When valence-band holes in CdZn3O4 (P3m1, #156) is calculated with r²SCAN + SOC (remark: The undoped crystal's own electrons and holes change the coefficient by 10 μV/K or more up to 10¹⁸ per cm³ at 600 K and up to 10¹⁹ at 900 K, and the second set's often at heavier doping and lower temperature too. Those values, of which some even have their sign reversed, hang on the gap, and on giving electrons and holes the same relaxation time. r2SCAN usually makes a gap too narrow. HSE06 gives these bands a gap of 1.70 eV), the Seebeck coefficient at 300 K (doping 1e+18 per cm³) is 665 μV/K, the Seebeck coefficient at 300 K (doping 1e+19 per cm³) is 467 μV/K, the Seebeck coefficient at 300 K (doping 1e+20 per cm³) is 271 μV/K and the Seebeck coefficient at 300 K (doping 1e+21 per cm³) is 84 μV/K. We ran HSE06 on In2ZrF6 (C2/m, #12) and found that its theoretical band gap is 3.25 eV.